Calculated properties

## (SeCl3)(AsF6) in P21/c
r²SCAN+rVV10 results
mean Bader charge (As): 3.26 e
mean Bader charge (Se): 1.45 e
mean Bader charge (Cl): -0.18 e
mean Bader charge (F): -0.70 e

## InAlIrO6 in P-31c
r2SCAN results
mean Bader charge (In): 2.06 e
mean Bader charge (Al): 2.59 e
mean Bader charge (Ir): 2.28 e
mean Bader charge (O): -1.16 e